GGA-PBEsol gives Hf2Nb5 (space group I4/mmm) a volume of the conventional unit cell (14 atoms) of 260.0 Å³.

r²SCAN gives Gd₃FeGaS₇ (space group P6₃, #173) a volume of the unit cell (24 atoms) of 502.6 Å³.

GGA-PBEsol predicts that LiBiCl₆ (space group R3̄, #148) has a conventional cell volume (hexagonal axes, Z = 3) of 589.0 Å³.

optPBE-vdW gives Ag₂HgGeS₂Te₂ (space group C2, #5) a volume of the unit cell (Z = 2) of 452.0 Å³.